First-principles data

r2SCAN+rVV10 gives Ta(110)/Nb2O5(100) (B-type pentoxide type) an interfacial distance of 1.14 Å.
r2SCAN gives CaZnGeO4 in Cmcm (at 300 K) a median group velocity v_g of the heat carriers in the most thermally resistive direction of 2.5 km/s and a median lifetime of heat-carrying phonons along the direction of lowest thermal conductivity of 13 ps.
r2SCAN predicts that BaCa2Au in Immm, #71 has a ⟨q_Bader⟩(Ba) of 0.95 e, a ⟨q_Bader⟩(Ca) of 0.66 e and a ⟨q_Bader⟩(Au) of -2.27 e.
HSE06 gives monazite-type SrSeO4 a computed smallest direct gap of 5.99 eV and a computed fundamental gap including spin–orbit effects of 5.97 eV.
G0W0+BSE predicts that C4H11NO2S in Pmn21, #31 has an electron–hole binding energy of the lowest direct excitonic state of 1.734 eV, a lowest dipole-allowed exciton energy of 7.921 eV and a n(589 nm) with excitonic effects of 1.577.
r2SCAN with HSE06 band edges predicts that N vacancy in c-Zr3N4 in I-43d (remark: further charges may be stable) has an ε(+3/+2) − E_v of 0.66 eV, an E_c − ε(+3/+2) of 0.90 eV, an ε(+2/+1) − E_v of 0.94 eV, an E_c − ε(+2/+1) of 0.62 eV, an ε(+1/0) − E_v of 1.56 eV and an E_c − ε(+1/0) of 0.00 eV.
r2SCAN and r2SCAN+rVV10 gives GaPSe2S2 in P1, #1 a largest linear electro-optic coefficient of 8.87 pm/V, a largest product of the cubed refractive index and the Pockels coefficient of 138 pm/V and a largest n³r divided by the dielectric constant along the field of 15.7 pm/V.
r2SCAN+rVV10 predicts that Pm-3m CuAu3(110) on Fm-3m SrF2(110) (remark: this method failed a lab check: work of separation) has a W_sep of 0.86 J m-2.
r2SCAN predicts that Rh3Ni3Ru2Al8 in P4/mmm, #123 (-0.5% biaxial strain in the (001) plane) has a lattice parameter a of 4.118 Å, a lattice parameter c of 11.92 Å, a volumetric mass density of 7.418 g/cc, an average distance from each atom to its closest neighbor of 2.535 Å, a d_min(Ni–first shell) of 2.528 Å and a maximum distance from Ni to its first-shell neighbors of 2.538 Å.
PBEsol gives full-Heusler Co2MnGa (+2.4% biaxial strain in the (001) plane) a cell volume per atom of 11 Å^3/atom.
DD-RSH-CAM predicts that Vac_{Te} in ordered Cd0.5Zn0.5Te in Cm, #8 (site 2a at 0.44 0 0.79) has an ε(+2/0) − E_v of 0.79 eV, an E_c − ε(+2/0) of 1.47 eV, an ε(0/-2) − E_v of 1.87 eV and an E_c − ε(0/-2) of 0.39 eV.
r2SCAN predicts that WCr2Ni9 in P4/mmm, #123 has a small-sphere absorption in water over the 400–700 nm range of 9.0 μm²/μm³ and a small-sphere absorption in water over the 700–1350 nm range of 3.4 μm²/μm³.